## tetragonal ScGa2Si [P4/mmm, no. 123]
r²SCAN results
energy above the hull (EAH): 109 meV per atom
atomization energy per atom: 3.97 eV per atom
DOS at the Fermi level: 0.34 per eV per atom
unrenormalized Sommerfeld coefficient γ0: 3.16 mJ/(mol K²)
volumetric mass density: 5.31 g/cm^3

## orthorhombic MgRhCuGa [Pmmm, no. 47]
r²SCAN results
energy above the hull (EAH): 106 meV per atom
atomization energy per atom: 3.87 eV per atom
DOS at the Fermi level: 0.45 per eV per atom
unrenormalized Sommerfeld coefficient γ0: 4.28 mJ/(mol K²)
volumetric mass density: 7.78 g/cm^3

## monoclinic V2Cr6Mn [C2/m, no. 12]
r²SCAN results
energy above the hull (EAH): 25 meV per atom
atomization energy per atom: 3.75 eV per atom
DOS at the Fermi level: 0.42 per eV per atom
unrenormalized Sommerfeld coefficient γ0: 9.00 mJ/(mol K²)
volumetric mass density: 6.65 g/cm^3

## ZrPd6Cu [P4/mmm]
r²SCAN results
energy above the hull (EAH): 21 meV per atom
atomization energy per atom: 4.75 eV per atom
DOS at the Fermi level: 0.65 per eV per atom
unrenormalized Sommerfeld coefficient γ0: 12.32 mJ/(mol K²)
volumetric mass density: 10.87 g/cm^3